Simulation summary

When MgAg2Sb [Cmcm] is calculated with PBEsol, the unit-cell volume is 321.1 Å³, the number of formula units Z is 4 and the volume per atom is 20.07 Å³.
When cubic Laves phase NbCo2 is calculated with vdW-DF-cx, the volume of the conventional unit cell is 294.7 Å³ and the number of formula units Z is 8.
When BS (boron monosulfide) [P-3m1] is calculated with PET-OMAD-S+D3(BJ) (machine-learned potential), the unit cell volume is 51.83 Å³ and the number of formula units Z is 2.
We ran r2SCAN on Ba4CaH10 [R-3m] and found that its cell volume V (hexagonal axes) is 878.9 Å³ and its number of formula units Z is 3.
We ran r²SCAN+rVV10 on BaLaAuTe3 [Cmcm] and found that its unit cell volume (Z = 4) is 805.7 Å³.
We ran r²SCAN+rVV10 on Cs6Ag3BiTa2Te12 [Fddd] and found that its cell volume V (192 atoms) is 7613 Å³.
We ran MACE-MPA-0+D3(BJ) (machine-learned potential) on Ca2Pb3O8 [C2/m] and found that its unit cell volume is 401.8 Å³ and its number of atoms in the cell is 26.
When TlLiNiF4 [I4mm] is calculated with PBEsol, the volume of the conventional unit cell (14 atoms) is 212.4 Å³ and the volume per atom is 15.17 Å³.
When Y2GaAu [Amm2] is calculated with SCAN+rVV10, the unit cell volume is 185.9 Å³ and the number of atoms in the cell is 8.
When Al4RhNi [I422] is calculated with r2SCAN, the unit cell volume (Z = 2) is 178.3 Å³.
We ran r2SCAN on FeCo4Al3 [P4/mmm] and found that its unit cell volume is 91.12 Å³, its number of atoms in the cell is 8 and its volume per atom is 11.39 Å³.
When C7H7BrN2S [P-1] is calculated with HSE06+D3, the cell volume V is 431.7 Å³, the number of atoms in the cell is 36 and the volume per atom is 11.99 Å³.
When Pt3In3Ga2 [Pmm2] is calculated with PET-OMat-S (machine-learned potential), the volume of the unit cell (Z = 1) is 163.9 Å³.
We ran PBEsol on Sc2CoSiP4 [P-6m2] and found that its unit cell volume (8 atoms) is 156.2 Å³.
We ran Stillinger-Weber (force field) on Cd4Hg2STe5 [P3m1] and found that its volume of the unit cell (12 atoms) is 386.7 Å³.
We ran r2SCAN on Ba7Sr16MgFe16N32 [P1] and found that its volume of the unit cell (Z = 1) is 1346 Å³ and its volume per atom is 18.69 Å³.
When Pd3GaO6 [Cmmm] is calculated with r2SCAN, the unit cell volume (20 atoms) is 221.2 Å³.
We ran r2SCAN on Co3Ni2Al5 [P4/mmm] and found that its conventional cell volume (Z = 1) is 114.5 Å³.
When TiRh5 [Cmmm] is calculated with r2SCAN, the unit cell volume is 166.8 Å³ and the number of atoms in the cell is 12.
We ran r2SCAN on Mn2Co11Pt7 [P-1] and found that its unit cell volume is 258.2 Å³ and its number of formula units Z is 1.
When SnSi7 [P3m1] is calculated with PET-MAD-S 1.6 (machine-learned potential), the conventional cell volume is 174.5 Å³, the number of formula units Z is 1 and the volume per atom is 21.82 Å³.
When PtNi3Si4 [Pm] is calculated with LDA, the volume of the unit cell (8 atoms) is 98.77 Å³.
When CdLaAu2Zn2 [P-3m1] is calculated with HSE06, the volume of the unit cell is 126.1 Å³ and the number of formula units Z is 1.
We ran PBE on Ba2AlTaSe6 [P4/mmm] and found that its unit-cell volume is 268.7 Å³ and its number of atoms in the cell is 10.